silicon carbide (Aem2) by HSE → magnetic moment 0.00 μB per formula unit
MgHgMn2Te4 (R3m) by DFT-LDA (remark: not the ground state) → net moment m per formula unit 10.0 Bohr magnetons
NpPu3S4 (Pm-3m) by r²SCAN → total magnetic moment per formula unit 21.17 μB
Fe2Pt2Cu3 (I4/mmm) by GGA-PBE (remark: another spin order may be lower) → total spin moment 6.09 μB per formula unit
A15 V3Au (Pm-3n) by r²SCAN → net moment 0.00 μB/formula unit
TiFePtNi (P4mm) by rSCAN (remark: another spin order may be lower) → net magnetic moment 2.85 μB/formula unit
SrMg2Al2N4 (Cm) by r2SCANh → magnetic moment 0.00 μB per formula unit
TlAgF2 (Pnma) by r²SCAN → total spin moment 0.00 μB per formula unit
K3Tl(TeO3)2 (P3) by r2SCAN+rVV10 → total magnetic moment per formula unit 0.00 μB
NiSbO4 (I41md) by r²SCAN → total magnetic moment 1.00 μB per formula unit
V2ZrCo3 (P4/mmm) by HSE (remark: another spin order may be lower) → net moment per formula unit 4.94 μB
MnPd4Au (P-1) by HSE12s → magnetic moment 0.00 μB/formula unit
CaPd3Si2 (C2/m) by r²SCAN → total magnetic moment 0.00 μB per formula unit
Ba6Co2ON6 (R-3) by r²SCAN → magnetic moment per formula unit 6.0 μB
DyNi2Ga (Pnma) by r²SCAN (remark: 4f moments left out) → magnetic moment per formula unit 0.00 μB
Sc4TiVPd6 (C2/m) by r2SCAN+rVV10 (remark: doubtful; another spin order may be lower) → total magnetic moment per formula unit 2.69 μB
K3Yb2(PO4)3 (Ia-3d) by r²SCAN (remark: the magnetic order is undecided) → magnetic moment per formula unit 0.00 μB
YMnSi (P4/nmm) by r²SCAN → total spin moment 0.00 μB per formula unit
RbCuS (P42/m) by r²SCAN → magnetic moment 0.00 μB/formula unit
Ti3O3N2 (Amm2) by HSE → total magnetic moment 0.00 μB per formula unit
Co2CuSn (Amm2) by DFT-LDA (remark: another spin order may be lower) → total magnetic moment 0.89 μB/formula unit
C15 LuFe2 by vdW-DF2 → total magnetic moment 3.10 μB per formula unit
AlNbMoO7 (P2/c) by r2SCAN+rVV10 → magnetic moment 0.00 μB/formula unit
TiAg (Pmma) by LAK (remark: another spin order may be lower) → net moment m per formula unit 1.30 Bohr magnetons
indium sulfide (I41md) by r2SCAN+rVV10 → magnetic moment per formula unit 0.00 μB
MnNiGe (F-43m) by r²SCAN → magnetic moment 3.39 μB/formula unit
alpha-SnS (Pnma) by rev-vdW-DF2 → magnetic moment per formula unit 0.00 μB
1T-germanium disulfide by r2SCAN+rVV10 → net magnetic moment 0.00 μB/formula unit
LuSbO4 (P21/c) by r²SCAN → net magnetic moment 0.00 μB/formula unit
cubic perovskite BaRuO3 (Pm-3m) by r²SCAN → total spin moment 2.31 μB per formula unit
Mn6FeNi7 (P4/mmm) by WC (remark: another spin order may be lower) → magnetic moment 29.84 μB per formula unit
Mn2Pd3Pt4 (C2/m) by r²SCAN → magnetic moment 0.00 μB per formula unit